DFT results

| Formula | Symmetry | System | Method | Azimuthally averaged tensile surface stress [N/m] |
|---|---|---|---|---|
| La3Nb2N6 | I4/mmm | (001) surface, ending in N over La | r²SCAN | 1.3 |
| Ru2Ge3 | P-4c2 | (001) surface, ending in half a plane of RuGe2 over Ru | r²SCAN | 0.5 |
| CsDyZnSe3 | Cmcm | (010) surface, ending in Cs over 2 Se | r²SCAN+rVV10 | -0.2 |
| SrMg | Pm-3m | (110) surface, ending in SrMg over SrMg | r²SCAN | 0.1 |
| BaMn2As2(101) surface | I4/mmm, #139 | terminated by a half layer of Ba over Mn | r²SCAN | -0.3 |
| Magnéli phase V4O7(134) surface | - | terminated by 3 O (out of 7 O) over a half layer of V, 4 O (out of 7 O) and 7 O | r²SCAN | 0.6 |
| wurtzite GaSb | P63mc | (10-10) surface, ending in GaSb over GaSb | r²SCAN+rVV10 | 0.4 |
| Dy2Ni2Al(101) surface | Immm, #71 | terminated by a half layer of Ni over Dy | r²SCAN | 0.8 |
| Y3Ir2Ge3(100) surface | Cmcm, #63 | terminated by Y3Ir2Ge3 over Y3Ir2Ge3 | r²SCAN | 2.0 |
| orthorhombic CsPbBr3(010) surface | - | terminated by a half layer of Pb over Br | r²SCAN+rVV10 | 0.1 |
| TmNiGa2 | Cmcm | (010) surface, ending in Tm over 2 Ga | r²SCAN | 0.6 |
| Ruddlesden–Popper Ba3Hf2S7(101) surface | I4/mmm, #139 | terminated by a half layer of Ba over S | r²SCAN+rVV10 | 0.6 |
| C14 MgCo2(10-11) surface | P63/mmc, #194 | terminated by a half layer of Co over MgCo | r²SCAN | 1.5 |
| CaCu | P21/m | (101) surface, ending in Cu over 4 Ca | r²SCAN | 0.6 |
| PuPt(110) surface | Cmcm, #63 | terminated by Pu over Pt | r²SCAN | 1.5 |
| hexagonal NbSi2(10-10) surface | - | terminated by a half layer of Nb over 2 Si | r²SCAN | 0.5 |